Computed values

Compound	Space group	Case	Functional	Result
Ni-Rh-Sn compound Ni8Rh2Sn	C2/m, no. 12	-	r2SCAN meta-GGA	sizes of spin moments (with spin-orbit coupling, Rh) 0.71 μB; net spin moment (with spin-orbit coupling) 6.00 μB per formula unit
rubidium silver cobalt chloride (Rb2AgCoCl6)	P-3m1, no. 164	-	DFT-LDA	lowest optical phonon at the zone centre (negative if imaginary) 58.02 cm⁻¹
indium gallium phosphide (In3GaP4)	I-42m, no. 121	(102) face	r2SCAN meta-GGA	surface energy 0.8 J/m²
KPdHfF7	Pnna	-	r2SCAN meta-GGA	bulk over shear modulus 1.78; longitudinal sound speed 3.82 km/s; transverse sound speed 2.17 km/s; mean sound speed 2.41 km/s; Debye temperature 295 K; minimum lattice thermal conductivity 0.77 W/(m K)
Sc-Mg compound ScMg4	I4/m, no. 87	-	r2SCAN meta-GGA	states at the Fermi level 0.65 per eV per atom
Ba-Mg-Zn compound Ba2MgZn7	P-4m2, no. 115	-	r2SCAN meta-GGA	states at the Fermi level 0.77 per eV per atom
Cs2HgSnS4	C2	-	r2SCAN meta-GGA	volume 33 Å³ per atom
Mn-Ru-Ga compound MnRu3Ga2	Cmmm, no. 65	-	r2SCAN meta-GGA	states at the Fermi level per eV per atom of its element (Mn 3d) 0.26; states at the Fermi level per eV per atom of its element (Ru 4d) 0.70; states at the Fermi level per eV per atom of its element (Ga 4s) 0.012; states at the Fermi level per eV per atom of its element (Ga 4p) 0.10